Calculated properties

| compound | space group | theory | shear modulus of elasticity [GPa] | Young's modulus of elasticity [GPa] |
|---|---|---|---|---|
| monoclinic Pd5Cu4Rb6S12 | C2/m, No. 12 | r2SCAN+rVV10 | 10 | 27 |